Computed values

Compound; Symmetry; Theory; Remark; Result
La2ZnO2; #139; r2SCAN; -; conventional cell volume (Z = 2) 219.1 Å³
MgCu3O4; #221; PBEsol; -; "conventional cell volume (8 atoms) 73.19 Å³; volume per atom 9.149 Å³"
AlIn2GaP3As; Cm; SevenNet-0 (machine-learned potential); -; "conventional cell volume 384.3 Å³; number of formula units Z 2; volume per atom 24.02 Å³"
Ag2Cu7; #71; HSE06; -; conventional cell volume (18 atoms) 240.5 Å³
Mg6STeSe4; #12; r2SCAN; -; conventional cell volume (24 atoms) 501.3 Å³
Rb6Cu4Pd5S12; #12; r²SCAN+rVV10; -; conventional cell volume (Z = 2) 1286 Å³
Y2Ta4Zn3N3; C2/c; r2SCAN; -; "conventional cell volume 721.0 Å³; number of atoms in the cell 48"
BaSrHg4; #216; r2SCAN; -; "conventional cell volume 698.9 Å³; number of formula units Z 4; volume per atom 29.12 Å³"
KP3; #140; PBEsol; -; conventional cell volume (Z = 4) 464.0 Å³
C16H30Si2; #2; r²SCAN+D3(BJ); doubtful: two programs disagree under rVV10; "conventional cell volume (48 atoms) 431.7 Å³; volume per atom 8.994 Å³"
Mg5SnS5Se; #6; PBEsol; -; "conventional cell volume 228.4 Å³; number of atoms in the cell 12"
CsRbCd2As2; P4mm; HSE06; -; "conventional cell volume 187.9 Å³; number of formula units Z 1"
Ga2AlP3; #156; LDA; -; conventional cell volume (6 atoms) 120.5 Å³
Tl2Cu2GeTe4; #42; HSEsol; -; "conventional cell volume (36 atoms) 961.9 Å³; volume per atom 26.72 Å³"
IrAsTe; #31; r2SCAN; -; "conventional cell volume 124.0 Å³; number of atoms in the cell 6"
Mg2Ge4S3Se3; Cm; HSE06; -; conventional cell volume (24 atoms) 506.5 Å³
Pb2MgSe2Te; #139; PBEsol; -; conventional cell volume (Z = 2) 329.9 Å³
L21 VNi2Ga; -; r2SCAN; -; "conventional cell volume 189.5 Å³; number of atoms in the cell 16"
TiNi3-type ThPd3; #194; r2SCAN; -; "conventional cell volume 296.2 Å³; number of atoms in the cell 16"
InGa4PAs4; #160; GFN1-xTB (tight binding); -; "conventional cell volume (hexagonal axes) 718.3 Å³; number of formula units Z 3"
NbCu7; #225; HSE06; doubtful; conventional cell volume (32 atoms) 420.8 Å³
Rb3ScCl6; #225; SCAN; -; conventional cell volume (Z = 4) 1342 Å³
SiGe; #25; vdW-DF; -; "conventional cell volume 186.7 Å³; number of formula units Z 4; volume per atom 23.34 Å³"
Co2As; #129; r2SCAN; -; conventional cell volume (6 atoms) 73.71 Å³